{"formula": "Ni₃₄O₄₀Ti₃", "sg": "#139", "xc": "r2SCAN+U", "phonon mean free path at 50% cumulative lattice thermal conductivity at 300 K (BTE, r2SCAN+U) [nm]": 153.5, "Γ_4ph/Γ_total of heat-carrying phonons at 300 K (r2SCAN+U, BTE) [%]": 4.5}
{"formula": "Cr₅O₁₆P₄", "sg": "#2", "xc": "r2SCAN+U", "phonon mean free path at 50% cumulative lattice thermal conductivity at 300 K (BTE, r2SCAN+U) [nm]": 23.7, "Γ_4ph/Γ_total of heat-carrying phonons at 300 K (r2SCAN+U, BTE) [%]": 18.9, "normalised phonon thermal conductivity κph/κph,bulk at grain size d = 50 nm and T = 300 K (r2SCAN+U) [%]": 68.3}
{"formula": "BaCrO₆Te", "sg": "#5", "xc": "r2SCAN+U", "phonon mean free path at 50% cumulative lattice thermal conductivity at 300 K (BTE, r2SCAN+U) [nm]": 17.7, "Γ_4ph/Γ_total of heat-carrying phonons at 300 K (r2SCAN+U, BTE) [%]": 5.1, "Δκ_lat/κ_lat on full isotopic enrichment of every element (r2SCAN+U, 300 K) [%]": 0.4}
{"formula": "Ni₂GeO₄ (nickel orthogermanate)", "sg": "#227", "xc": "r2SCAN+U", "phonon mean free path at 50% cumulative lattice thermal conductivity at 300 K (BTE, r2SCAN+U) [nm]": 183.3, "Γ_4ph/Γ_total of heat-carrying phonons at 300 K (r2SCAN+U, BTE) [%]": 2.9, "Δκ_lat/κ_lat on full isotopic enrichment of every element (r2SCAN+U, 300 K) [%]": 3.4}